DFT results

Li3Zr3TiNi4In3Pb in #8 was studied in DFT-HSE06, where its net magnetic moment equals 0.00 μB per formula unit.

Within DFT-PBEsol, Sc3ZrO in #8 is found to have a net magnetic moment of 0.00 μB per formula unit.

FeCo2 in #12 was studied in SOGGA, where its net magnetic moment equals 6.04 μB per formula unit.

Mn2Co4Au2N in #139 was studied in DFT-HSE06 (remark: another spin order may be lower), where its net magnetic moment equals 14.92 μB per formula unit.